First-principles data

PbSiC2 (R3m), on the lattice of GeSiC2 by rev-vdW-DF2 => theoretical band gap 0.0 eV
monoclinic Li4MnW3O12 (P2) by r2SCAN+U => theoretical band gap 2.0 eV
Cs2CO3 (P21/c) by optB88-vdW => theoretical band gap 3.5 eV
AgCu2PS4 (Pmn21) by GLLB-SC => theoretical band gap 2.5 eV
monoclinic Cs2BH4 (P21/m) by HSE => theoretical band gap 0.0 eV
tetragonal CaNi4Sb2 (P42/mnm), (100) slab, 7.5 Å slab by r²SCAN => theoretical band gap 0.0 eV
orthorhombic NbCoGe (Pnma) by HSE => theoretical band gap 0.0 eV
MoSnO4 (P213) by DD-RSH-CAM => theoretical band gap 4.8 eV
SrAuGa (P-6m2) by r²SCAN => theoretical band gap 0.0 eV
tetragonal ordered Si0.5Ge0.5S2 (I-4), (100) biaxial strain, ε∥ = -3%, ε⊥ = 0 by MS1 => theoretical band gap 3.0 eV
Na2RuO3 (C2/c) by HSE => theoretical band gap 2.1 eV
CdNiC2O6 (R-3) by HSE => theoretical band gap 5.1 eV